formula; space group; functional; result
ZrPtSn; F-43m, No. 216; DFT-r2SCAN; "average Bader volume of Zr 14.8 Å³; average Bader volume of Pt 27.0 Å³; average Bader volume of Sn 23.1 Å³"
NaLaTiO4; P4/nmm; DFT-r2SCAN; "average Bader volume of Na 9.1 Å³; average Bader volume of La 17.5 Å³; average Bader volume of Ti 7.1 Å³; average Bader volume of O 14.7 Å³"
KTlZn2Cl8; C2/m, No. 12; r2SCAN+rVV10; "average Bader volume of K 22.4 Å³; average Bader volume of Tl 17.7 Å³; average Bader volume of Zn 12.7 Å³; average Bader volume of Cl 30.8 Å³"
HfAu; P4/nmm; DFT-r2SCAN; "average Bader volume of Hf 16.4 Å³; average Bader volume of Au 21.9 Å³"
SrPdBi2; Cmcm; r2SCAN+rVV10; "average Bader volume of Sr 21.9 Å³; average Bader volume of Pd 24.2 Å³; average Bader volume of Bi 35.4 Å³"
Ba2CuGaS4; P21/m; DFT-r2SCAN; "average Bader volume of Ba 26.0 Å³; average Bader volume of Cu 14.7 Å³; average Bader volume of Ga 12.6 Å³; average Bader volume of S 28.9 Å³"
Ca2Ni12Ge7; P-6; DFT-r2SCAN; "average Bader volume of Ca 12.3 Å³; average Bader volume of Ni 12.6 Å³; average Bader volume of Ge 15.4 Å³"
α-quartz-type GaAsO4; P3121; DFT-r2SCAN; "average Bader volume of Ga 8.7 Å³; average Bader volume of As 7.5 Å³; average Bader volume of O 16.6 Å³"
CaRhIrAs2; I-4m2, No. 119; DFT-r2SCAN; "average Bader volume of Ca 14.3 Å³; average Bader volume of Rh 17.5 Å³; average Bader volume of Ir 20.7 Å³; average Bader volume of As 20.7 Å³"
Zn3GeF8; Cm; DFT-r2SCAN; "average Bader volume of Zn 9.9 Å³; average Bader volume of Ge 18.9 Å³; average Bader volume of F 15.6 Å³"
TlAlSnTe3; Cmcm, No. 63; r2SCAN+rVV10; "average Bader volume of Tl 32.4 Å³; average Bader volume of Al 8.8 Å³; average Bader volume of Sn 24.6 Å³; average Bader volume of Te 43.7 Å³"
Ba3ZrOs2O9; P63/mmc; DFT-r2SCAN; "average Bader volume of Ba 21.8 Å³; average Bader volume of Zr 10.0 Å³; average Bader volume of Os 11.3 Å³; average Bader volume of O 12.4 Å³"
C14H11NO3S; P-1, No. 2; r2SCAN+rVV10; "average Bader volume of C 9.6 Å³; average Bader volume of H 5.7 Å³; average Bader volume of O 17.1 Å³; average Bader volume of N 14.3 Å³; average Bader volume of S 26.9 Å³"
TaMoCo4; P-3m1, No. 164; DFT-r2SCAN; "average Bader volume of Ta 14.3 Å³; average Bader volume of Mo 14.9 Å³; average Bader volume of Co 11.6 Å³"
AgIn5Te8; P-42m; r2SCAN+rVV10; "average Bader volume of Ag 25.3 Å³; average Bader volume of In 24.7 Å³; average Bader volume of Te 42.5 Å³"
CsIOF4; Pnma, No. 62; DFT-r2SCAN; "average Bader volume of Cs 36.8 Å³; average Bader volume of I 14.1 Å³; average Bader volume of O 18.7 Å³; average Bader volume of F 16.9 Å³"